DFT results

r2SCAN+rVV10 predicts that SrEuGeSe$_{4}$ (Ama2, #40) has a formation energy of -1.5 eV/atom.
DFT-PBEsol predicts that Ni$_{2}$B (P$\bar{6}$2m, #189) has a formation energy of -0.3 eV/atom. As measured, Ni2B (tetragonal, I4/mcm) has a formation enthalpy of -63.8 kJ/mol, or -0.22 eV/atom (298 K).